Calculated properties

| Crystal | Space group | Theory | Remark | Formation energy from the elements [eV per atom] | measured |
|---|---|---|---|---|---|
| LiGaTi2O6 | No. 8 | r²SCAN | - | -2.9 | - |
| AuCuBrI | P3m1 | HSE06 | - | -0.3 | - |
| CdGeO3 | No. 167 | rSCAN | doubtful: it includes the strain energy of another functional's geometry | -1.6 | - |
| CsNpF5 | C2/c | r²SCAN | - | -3.7 | - |
| CeIn3 | No. 221 | HSE06 | - | -0.6 | formation enthalpy = -47.88 kcal/mol (AuCu3 type, 298 K, DTA) |
| Fe19Ge12 | No. 5 | r²SCAN | - | 0.0 | - |
| WHfS2Se2 | No. 156 | optB88-vdW | doubtful: it includes the strain energy of another functional's geometry | -1.1 | - |
| Sc5Hf3 | No. 25 | r²SCAN | - | 0.0 | - |
| Cs2SrMnI6 | Fm-3m | MACE-MPA-0 (machine-learned potential) | - | -1.4 | - |
| ZrO | Pm-3m | r²SCAN | - | -2.7 | - |
| Ag2Mg2SiO5 | No. 11 | r²SCAN | - | -2.1 | - |
| C4H12I2CuN20 | No. 104 | r²SCAN+D3(BJ) | - | 0.0 | - |